Simulation summary

crystal, space group, method, result
Mg2CoGe, P63/mmc, r2SCAN, absorptive part of the interband relative permittivity at 0.5 eV 7.4; absorptive part of the interband relative permittivity at 0.75 eV 31; absorptive part of the interband relative permittivity at 1 eV 19; absorptive part of the interband relative permittivity at 1.25 eV 15; absorptive part of the interband relative permittivity at 1.5 eV 23; absorptive part of the interband relative permittivity at 2 eV 14
scandium titanium tin nitride (ScTi2SnN), P4/mmm, r2SCAN, absorptive part of the interband relative permittivity at 3 eV 12; absorptive part of the interband relative permittivity at 5 eV 9.8
La-Pd-Cu compound La4Pd3Cu, Pmm2, r2SCAN, absorptive part of the interband relative permittivity at 0.5 eV 50; absorptive part of the interband relative permittivity at 0.75 eV 33; absorptive part of the interband relative permittivity at 1 eV 23; absorptive part of the interband relative permittivity at 1.25 eV 18; absorptive part of the interband relative permittivity at 1.5 eV 17; absorptive part of the interband relative permittivity at 2 eV 15
Li-Cr-Al compound LiCrAl6, P4/mmm, r2SCAN, absorptive part of the interband relative permittivity at 3 eV 24; absorptive part of the interband relative permittivity at 5 eV 7.1
Y-Mg-Ru compound Y2Mg3Ru2, C2/m, r2SCAN, absorptive part of the interband relative permittivity at 3 eV 13; absorptive part of the interband relative permittivity at 5 eV 5.7
barium protactinium oxide (BaPa4O10), I4/mmm, r2SCAN, absorptive part of the interband relative permittivity at 0.5 eV 26; absorptive part of the interband relative permittivity at 0.75 eV 7.8; absorptive part of the interband relative permittivity at 1 eV 3.6; absorptive part of the interband relative permittivity at 1.25 eV 2.7; absorptive part of the interband relative permittivity at 1.5 eV 0.96; absorptive part of the interband relative permittivity at 2 eV 0.85
chromium manganese arsenide (CrMnAs), F-43m, r2SCAN, absorptive part of the interband relative permittivity at 3 eV 14; absorptive part of the interband relative permittivity at 5 eV 11
erbium osmium germanide (Er4Os7Ge6), Im-3m, r2SCAN, absorptive part of the interband relative permittivity at 3 eV 12; absorptive part of the interband relative permittivity at 5 eV 13
holmium zirconium antimonide (HoZrSb), I4/mmm, r2SCAN+rVV10, absorptive part of the interband relative permittivity at 0.5 eV 46; absorptive part of the interband relative permittivity at 0.75 eV 36; absorptive part of the interband relative permittivity at 1 eV 24; absorptive part of the interband relative permittivity at 1.25 eV 16; absorptive part of the interband relative permittivity at 1.5 eV 13; absorptive part of the interband relative permittivity at 2 eV 13
Au-Zn-Ga compound Au2ZnGa, P4/mmm, r2SCAN, absorptive part of the interband relative permittivity at 0.5 eV 99; absorptive part of the interband relative permittivity at 0.75 eV 68; absorptive part of the interband relative permittivity at 1 eV 65; absorptive part of the interband relative permittivity at 1.25 eV 34; absorptive part of the interband relative permittivity at 1.5 eV 23; absorptive part of the interband relative permittivity at 2 eV 17
Ti-Nb-Pd-Zn compound TiNbPdZn, P4mm, r2SCAN, absorptive part of the interband relative permittivity at 0.5 eV 68; absorptive part of the interband relative permittivity at 0.75 eV 58; absorptive part of the interband relative permittivity at 1 eV 52; absorptive part of the interband relative permittivity at 1.25 eV 42; absorptive part of the interband relative permittivity at 1.5 eV 37; absorptive part of the interband relative permittivity at 2 eV 22
hafnium rhodium gallium boride (Hf2Rh5GaB2), P4/mbm, r2SCAN, absorptive part of the interband relative permittivity at 0.5 eV 28; absorptive part of the interband relative permittivity at 0.75 eV 23; absorptive part of the interband relative permittivity at 1 eV 21; absorptive part of the interband relative permittivity at 1.25 eV 19; absorptive part of the interband relative permittivity at 1.5 eV 22; absorptive part of the interband relative permittivity at 2 eV 19
magnesium iridium boride (MgIr4B4), P4_2/n, r2SCAN, absorptive part of the interband relative permittivity at 3 eV 15; absorptive part of the interband relative permittivity at 5 eV 9.7
Ta5NbC4, C2/m, r2SCAN, absorptive part of the interband relative permittivity at 0.5 eV 50; absorptive part of the interband relative permittivity at 0.75 eV 41; absorptive part of the interband relative permittivity at 1 eV 30; absorptive part of the interband relative permittivity at 1.25 eV 27; absorptive part of the interband relative permittivity at 1.5 eV 27; absorptive part of the interband relative permittivity at 2 eV 22
Ba-Ir-Zn-Al compound BaIrZnAl2, P4/mmm, r2SCAN, absorptive part of the interband relative permittivity at 3 eV 16; absorptive part of the interband relative permittivity at 5 eV 7.7
La-Pt-Cu compound LaPt2Cu, R-3m, r2SCAN, absorptive part of the interband relative permittivity at 3 eV 11; absorptive part of the interband relative permittivity at 5 eV 7.3